DFT results

Within r²SCAN, trigonal HgGeTeO6 (space group P312, No. 149) is found to have a bulk modulus of 133 GPa.